First-principles data

Bi₂ScAlO₆ (P2₁/c, no. 14), mobile holes (h⁺) / r2SCAN+SOC / peak τ-scaled power factor σS²/τ at room temperature: 11 ×10¹⁰ W/(m K² s) / peak τ-scaled power factor σS²/τ at 600 K: 27 ×10¹⁰ W/(m K² s) / peak τ-scaled power factor σS²/τ at 900 K: 39 ×10¹⁰ W/(m K² s)